Computed values

Within DFT (PBE), hexagonal W3Co3GeSi2 (space group P-62m) is found to have a conventional cell volume (Z = 1) of 117.5 Å³.
tetragonal Ti5CuAl4 (space group P4/mmm) was studied in EAM (force field), where its conventional cell volume (Z = 1) equals 168.4 Å³.
Within DFT (PBEsol), tetragonal RbGaF4 (space group I-4m2) is found to have a conventional cell volume of 210.2 Å³ and a number of atoms in the cell of 12.
cubic ordered Ge0.125Si0.875 (space group P-43m) was studied in r2SCAN meta-GGA, where its conventional cell volume (8 atoms) equals 163.5 Å³.
Within BEEF-vdW, orthorhombic ordered MoGe0.25Si1.75 (space group Pmm2) is found to have a conventional cell volume of 165.2 Å³ and a number of atoms in the cell of 12.
triclinic Bi2MnTiO6 (space group P1) was studied in r2SCAN+U, where its conventional cell volume equals 291.4 Å³ and its number of atoms in the cell equals 20.
tetragonal BaIr2Ge2 (space group I4/mmm) was studied in DFT (PBE), where its conventional cell volume equals 215.4 Å³ and its number of atoms in the cell equals 10.
Ac2IrTe (space group R-3m) was studied in r2SCAN+rVV10, where its conventional cell volume (hexagonal axes, Z = 3) equals 396.7 Å³.
In3PAsBi (space group Imm2) was studied in optB88-vdW, where its conventional cell volume (Z = 2) equals 385.6 Å³.
Within DFT (PBEsol), tetragonal Mg2NbZn3 (space group P4/mmm) is found to have a conventional cell volume (6 atoms) of 97.89 Å³ and a volume per atom of 16.32 Å³.
Within MACE-MPA-0 (machine-learned potential), orthorhombic URh2Si2 (space group Fmmm) is found to have a conventional cell volume (Z = 4) of 330.4 Å³ and a volume per atom of 16.52 Å³.
monoclinic AuNiS2 (space group P2/c) was studied in DFT (PBEsol), where its conventional cell volume equals 131.3 Å³, its number of formula units Z equals 2 and its volume per atom equals 16.41 Å³.